Task: estimate the DFT-PBEsol result for CuAlTe2 [I-42d].
Answer: cell volume (16 atoms) 429.3 Å³

Q: What does DFT-PBEsol give for BaMgGa [P4/nmm, no. 129]?
A: The cell volume (6 atoms) is 176.2 Å³.

Task: estimate the r²SCAN+rVV10 result for Cr2Se2ICl [Pmm2, no. 25].
Answer: cell volume 146.0 Å³ and number of formula units Z 1

Task: estimate the DFT (r2SCAN) result for HfAu4 [Pnma, no. 62].
Answer: cell volume 356.8 Å³ and number of formula units Z 4

Task: estimate the DFT-PBEsol result for LiPtIn2 [Fm-3m].
Answer: cell volume (Z = 4) 276.0 Å³

Task: estimate the optB86b-vdW result for TiMo2SiC4 [P3m1, no. 156].
Answer: cell volume (Z = 1) 96.93 Å³

Task: estimate the DFT-PBE result for Hg2TeS [R-3m, no. 166].
Answer: cell volume (hexagonal axes, 12 atoms) 291.4 Å³ and volume per atom 24.28 Å³

Q: What does r²SCAN+rVV10 give for BaUO4 [R-3m]?
A: The cell volume (hexagonal axes) is 266.4 Å³, the number of formula units Z is 3 and the volume per atom is 14.80 Å³.